First-principles data

Ge3Ga2Se3Te3 (#160) | rev-vdW-DF2 | unit cell volume (hexagonal axes) 822.9 Å³ | number of formula units Z 3
L21 TiCu2In | r²SCAN | unit cell volume 238.1 Å³ | number of formula units Z 4
Sr2AgAuBi2 (P3m1) | r2SCAN+rVV10 | unit cell volume 175.6 Å³ | number of atoms in the cell 6
TiS (P-6m2) | rVV10 | unit cell volume 30.52 Å³ | number of atoms in the cell 2 | volume per atom 15.26 Å³